Q: What does DFT-HSE06 give for KCuTe in P6$_{3}$/mmc?
A: The theoretical least direct gap is 1.65 eV.

Q: What does r2SCAN+rVV10 give for C$_{14}$H$_{8}$S$_{4}$ in P-1?
A: The electron mass (at 3° from [01−1]) is 1.9 m_e, the electron mass (at 9° from [011]) is 9.6 m_e and the electron mass (at 8° from the normal to the bc plane) is 24 m_e.